Computed values

At the hybrid DFT (HSE06) level, tetragonal SrCa(O2)2 (I4_1/a) shows an atomic volume of 13.8 A^3/atom.

According to r²SCAN+rVV10, tetragonal Ca3ZrN4 (I4/mmm) has a smallest eigenvalue of the plasma frequency tensor of 1.56 eV, an α_sol (flat surface) of 59 % and a T_vis (20 nm film) of 49 %.